[BEEF-vdW, on RPBE's structures] Hf4N3(10-11) slab [R3m]: adsorption energy of H by BEEF-vdW = -1.17 eV
[BEEF-vdW, on RPBE's structures] Ru2BaP2(0 0 1) slab [I4/mmm], slab: large: adsorption energy of H by BEEF-vdW = 0.22 eV, adsorption energy of S by BEEF-vdW = -1.72 eV, adsorption energy of H less that of S by BEEF-vdW = 1.94 eV
[BEEF-vdW, on RPBE's structures] Sc2PtSi3 [Fmmm], (111) surface: adsorption energy of H by BEEF-vdW = -0.15 eV, adsorption energy of CH3 by BEEF-vdW = 0.28 eV, adsorption energy of H less that of CH3 by BEEF-vdW = -0.44 eV